{"compound": "tetragonal Co2 Rh1 Ti1", "space_group": "P4/mmm", "method": "PBEsol+DMFT", "linear specific heat coefficient γ [mJ/(mol K²)]": 18.184}
{"compound": "cubic Co1 Cu1 Sc1 Sn1", "space_group": "F4̄3m", "method": "PBEsol+DMFT", "linear specific heat coefficient γ [mJ/(mol K²)]": 11.028}
{"compound": "hexagonal As1 C2 V4 Zn1", "space_group": "P6̄m2", "method": "PBEsol+DMFT", "linear specific heat coefficient γ [mJ/(mol K²)]": 11.200}
{"compound": "monoclinic K1 Te4 Tl2 U1", "space_group": "P2/m", "method": "r2SCAN+rVV10", "energy above the hull (EAH) [meV per atom]": 70, "E_coh [eV atom⁻¹]": 3.44, "total DOS at the Fermi energy [per eV per atom]": 0.52, "band-structure Sommerfeld coefficient γ_band [mJ/(mol K²)]": 9.76, "ρ [g/cm^3]": 6.89, "SOC-corrected formation energy [eV atom⁻¹]": -0.707}
{"compound": "orthorhombic Nb2 Ni3 Ru3", "space_group": "Pmmm", "method": "DFT (r2SCAN)", "energy above the hull (EAH) [meV per atom]": 3, "E_coh [eV atom⁻¹]": 5.95, "total DOS at the Fermi energy [per eV per atom]": 0.69, "band-structure Sommerfeld coefficient γ_band [mJ/(mol K²)]": 13.04, "ρ [g/cm^3]": 10.37}
{"compound": "tetragonal Hf1 N5 Y4", "space_group": "I4", "method": "r2SCAN, harmonic", "phonon entropy at 298 K calculated with r2SCAN [J/(mol K)]": 211, "frequency of the top phonon branch at Γ at the r2SCAN level, ignoring LO-TO splitting [cm-1]": 509, "frequency of the leading phonon instability in r²SCAN (negative, 0 if no mode is unstable) [cm-1]": 0, "min. optical phonon freq. at Γ (DFT-r2SCAN, neg. if imag.) [cm-1]": 47, "mode-averaged phonon frequency ω_avg from the r2SCAN meta-GGA [cm-1]": 308, "ZPVE (r²SCAN) [meV per atom]": 57.2}
{"compound": "tetragonal Ca1 La1 Y1", "space_group": "I4mm", "method": "DFT (r2SCAN)", "energy above the hull (EAH) [meV per atom]": 59, "E_coh [eV atom⁻¹]": 3.32, "total DOS at the Fermi energy [per eV per atom]": 1.01, "band-structure Sommerfeld coefficient γ_band [mJ/(mol K²)]": 7.14, "ρ [g/cm^3]": 3.88}
{"compound": "orthorhombic Pt1 S4 Sn1", "space_group": "Imma", "method": "DFT (PBEsol)", "wavenumber of the lowest-lying optical phonon at the Brillouin zone centre (negative if imaginary) [cm-1]": 70.28, "mean linear thermal expansivity at 300 K [ppm/K]": 5.579, "mode-averaged Grüneisen parameter at T = 300 K": 0.444, "Cp (300 K) [J/(mol K)]": 133.92, "S(298.15 K) [J/(mol K)]": 164.10}
{"compound": "KNaNbOF5", "space_group": "Pna21", "method": "DFT (r2SCAN)", "Cv (T = 50 K) [J/(mol K)]": 49.5, "Cv (T = 100 K) [J/(mol K)]": 107.1, "Cv (T = 200 K) [J/(mol K)]": 164.7, "Cv (T = 298 K) [J/(mol K)]": 189.9, "Cv (T = 600 K) [J/(mol K)]": 213.3, "Cv (T = 1000 K) [J/(mol K)]": 220.5}
{"compound": "Y4FeRuCo2", "space_group": "Pm", "system": "-0.75% biaxial strain in the (010) plane", "method": "PBEsol+DMFT", "linear specific heat coefficient γ [mJ/(mol K²)]": 53.512}
{"compound": "orthorhombic C4 Nb1 Ta1 Ti2", "space_group": "Pmmm", "method": "PBEsol+DMFT", "linear specific heat coefficient γ [mJ/(mol K²)]": 5.792}
{"compound": "AgCoIrF6", "space_group": "P-31c", "method": "r2SCAN+U", "Cv (T = 50 K) [J/(mol K)]": 51.3, "Cv (T = 100 K) [J/(mol K)]": 101.7, "Cv (T = 200 K) [J/(mol K)]": 163.8, "Cv (T = 298 K) [J/(mol K)]": 190.8, "Cv (T = 600 K) [J/(mol K)]": 215.1, "Cv (T = 1000 K) [J/(mol K)]": 220.5}